DFT results

Calculations on Ba2Pt6SnSb in C2/m with DFT-r2SCAN yield a density of states at the Fermi level of 0.39 per eV per atom. With DFT-r2SCAN, we obtain for SrPdPtIn in R3m a bare conduction-electron plasma energy Ep of 5.28 eV, a minimum principal-axis bare plasma energy ħω_p,min of 3.08 eV, a position of the lowest plasmon resonance of 9.98 eV, a LSPR quality factor −ε′/ε″ (λ = 633 nm) of 0.76 and a solar absorptance αs (opaque) of 37 %. With r²SCAN with HSE06 band edges, we obtain for an O self-interstitial (O_i) in monoclinic GaAlO3 in C2/m (in the growth that favours it most) a formation energy with the Fermi level at midgap of 3.45 eV. Calculations on SrLaAgSi3 in Fmmm with DFT-r2SCAN yield a first-neighbor distance r(Si–Si) of 2.38 Å, a distance between the nearest silver and silicon atoms of 2.47 Å, a distance between the nearest strontium and silicon atoms of 3.28 Å and a distance between the nearest lanthanum and silicon atoms of 3.32 Å.